DFT results

Crystal & Symmetry & Case & Theory & Remark & Result \\
\hline
Hg1 S6 Te2 Zn7 & P3m1 & under biaxial strain of +1% in the (0001) plane & r²SCAN & - & minimum optical phonon frequency ω$_{min}$ at the Γ point (imaginary modes negative) 21.53 1/cm; directionally averaged lattice thermal conductivity κ$_L$ at room temperature 3.246 W m⁻¹ K⁻¹; lattice contribution to the thermal conductivity normal to the c axis at room temperature 4.036 W m⁻¹ K⁻¹; κ$_l$,avg (300 K, no isotope scattering) 3.332 W m⁻¹ K⁻¹ \\
B2 C3 Th2 & Pnnm & - & r2SCAN+SOC & The undoped crystal's own electrons and holes change the coefficient by 10 μV/K or more up to 10²¹ per cm³ at 300 K, up to 10²¹ at 600 K and up to 10²¹ at 900 K, and the second set's often at heavier doping and lower temperature too. Those values, of which some even have their sign reversed, hang on the overlap, and on giving electrons and holes the same relaxation time. r2SCAN can close a real gap. HSE06 gives these bands no gap & conductivity-to-relaxation-time ratio (undoped, a direction, 300 K) 340 ×10¹⁸ per Ω m s; conductivity-to-relaxation-time ratio (undoped, a direction, 600 K) 340 ×10¹⁸ per Ω m s; conductivity-to-relaxation-time ratio (undoped, a direction, 900 K) 350 ×10¹⁸ per Ω m s; ratio of b-axis electrical conductivity to relaxation time at room temperature without doping 34 ×10¹⁸ per Ω m s; ratio of b-axis electrical conductivity to relaxation time at 600 K without doping 35 ×10¹⁸ per Ω m s; ratio of b-axis electrical conductivity to relaxation time at 900 K without doping 39 ×10¹⁸ per Ω m s \\
S1 Se1 Zr1 & P3m1 & for T = 600 K & r2SCAN+rVV10 & - & phononic part of the thermal conductivity for heat flow along the crystallographic a axis 5.8 W m⁻¹ K⁻¹; LTC along the b-axis 5.8 W m⁻¹ K⁻¹; lattice part of the thermal conductivity along c 1.4 W m⁻¹ K⁻¹ \\
As2 Ni4 Sb1 Sr1 & P4/mmm & - & r²SCAN & - & average QTAIM atomic volume of Sr 18.9 Å3; average QTAIM atomic volume of Ni 13.7 Å3; average QTAIM atomic volume of Sb 20.4 Å3; average QTAIM atomic volume of As 23.6 Å3 \\
Be1 Cd1 S2 & Pna2$_1$ & for T = 600 K & r²SCAN & - & median mean free path (MFP) of heat-conducting phonons 94 nm; median speed of heat-carrying phonons 2.6 km/s; median phonon scattering time for heat-carrying modes 26 ps \\
In3AlS6 & R3 & - & HSE12s+SOC & - & volume per atom 20.6 Å³ per atom \\
Hg4 S3 Te1 & Pmn2$_1$ & - & r2SCAN+SOC & The undoped crystal's own electrons and holes change the coefficient by 10 μV/K or more up to 10¹⁹ per cm³ at 300 K, up to 10²⁰ at 600 K and up to 10²⁰ at 900 K, and the second set's often at heavier doping and lower temperature too. Those values, of which some even have their sign reversed, hang on the gap, and on giving electrons and holes the same relaxation time. r2SCAN usually makes a gap too narrow & intrinsic σ/τ at room temperature 0.70 ×10¹⁸ per Ω m s; intrinsic σ/τ at 600 K 1.8 ×10¹⁸ per Ω m s; intrinsic σ/τ at 900 K 3.2 ×10¹⁸ per Ω m s \\
CmPS$_3$ & R-3c & - & r2SCAN+rVV10 & - & formation energy per atom -0.99 eV/atom \\
Co2 F7 K3 & C2 & (100) surface, terminated by F over K & r2SCAN+U & - & mean in-plane tensile surface stress 0.3 N/m \\
Ca2 I1 N2 & C2/c & - & r²SCAN & - & hole effective mass along [010] 2.1 m_e; hole effective mass perpendicular to the ab plane 3.1 m_e; hole effective mass along a 12 m_e \\
C22H24Se4 & P-1 & on the lattice of C22H24S4 & DD-r2SCANH & - & calculated E$_g$^dir 3.166 eV \\
In$_2$Te$_5$(I) & - & - & MPB, on r2SCAN+rVV10 with the gap of HSE06 & the shortest wavelength that was tried & shortest anomalous-dispersion wavelength λ$_{min}$ of a waveguide 1037 nm \\